At the r2SCAN meta-GGA level, In2Sc6O (Fm-3m) shows a conventional cell volume of 722.8 Å³, a number of formula units Z of 4 and a volume per atom of 20.08 Å³.
At the r2SCAN meta-GGA level, Sb3AlN2As2 (P3m1) shows a conventional cell volume (8 atoms) of 187.5 Å³.
According to r2SCAN meta-GGA, In2Nb2C (P-3m1) has a conventional cell volume of 87.65 Å³ and a number of atoms in the cell of 5.
At the SevenNet-l3i5 (machine-learned potential) level, TaNb2Hf2C5 (R3m) shows a conventional cell volume (hexagonal axes, Z = 3) of 354.3 Å³.
According to DFT (PBEsol), AuCu2Ag5 (Pmm2) has a conventional cell volume (8 atoms) of 122.9 Å³ and a volume per atom of 15.37 Å³.
According to BEEF-vdW, hexagonal CdSe has a conventional cell volume (Z = 2) of 122.4 Å³.
According to PET-OMat-S (machine-learned potential), AuNaTe2 (C2/m) has a conventional cell volume (Z = 2) of 263.6 Å³.
According to PBE+U, Fe4Cr3SrO12 (Im-3) has a conventional cell volume of 429.6 Å³, a number of formula units Z of 2 and a volume per atom of 10.74 Å³.
According to r2SCAN meta-GGA, Hg4MgS2Se3 (Imm2) has a conventional cell volume of 550.3 Å³ and a number of formula units Z of 2.
At the r2SCAN meta-GGA level, Ca2CuGa7 (P-4m2) shows a conventional cell volume (Z = 1) of 189.3 Å³.
According to r2SCAN+rVV10, CuGePS (R3m) has a conventional cell volume (hexagonal axes) of 222.1 Å³ and a number of atoms in the cell of 12.
At the PET-MAD-S 1.6 (machine-learned potential) level, A15 SnNb3 shows a conventional cell volume (Z = 2) of 150.2 Å³.